Simulation summary

| Crystal | Symmetry | Theory | Result |
|---|---|---|---|
| CaMgPd2In4 | Amm2 | DFT-r2SCAN | G 26.9 GPa; modulus of elasticity 72.0 GPa; transverse contraction ratio 0.34; ρ 7.04 g/cm3; modulus of hydrostatic compression 73.0 GPa; universal anisotropic index 0.67 |
| LaMg2Al2 | I4/mmm | DFT-r2SCAN | absorption cross section per unit volume of a small sphere in water from 400 to 700 nm 15 μm²/μm³; absorption cross section per unit volume of a small sphere in water from 700 to 1350 nm 4.8 μm²/μm³ |
| MgSc2Se4 (magnesium scandium selenide) | I-4 | DFT-HSE06 | formation energy -1.6 eV atom⁻¹ |
| Sc7Sb | Fm-3m | DFT-r2SCAN | Sc 3d contribution to N(EF) in states per eV per Sc atom 0.97; Sb 5s contribution to N(EF) in states per eV per Sb atom 0.003; Sb 5p contribution to N(EF) in states per eV per Sb atom 0.075 |
| Sc2Fe3Ge | P63/mmc | DFT-r2SCAN | fractional change in magnetic moment per fractional change in volume 0.98; modulus of hydrostatic compression 120 GPa |
| TlRuOCl4 | C2/m | r2SCAN+rVV10 | maximum spin moment within an atomic sphere 0.71 μB |
| Cu2Sn | P4/nmm | DFT-r2SCAN | unscreened Drude plasma energy 8.24 eV; smallest principal value of unscreened ħω_p 7.61 eV; energy of the lowest plasmon mode 14.64 eV; plasmonic quality factor −ε1/ε2 at 633 nm 1.2; solar absorptance αs (opaque) 23 %; daylight transmission at 10 nm thickness 30 % |
| TlIF6 | R-3m | DFT-r2SCAN | conduction-band density-of-states effective mass 3.1 m_0; Nc at 300 K 1.4e+20 cm⁻³; energy separation to the next conduction band 0.29 eV; hole effective mass 1.5 m_0; DOS effective mass m*_DOS (holes) 2.1 m_0; Nv at 300 K 7.5e+19 cm⁻³ |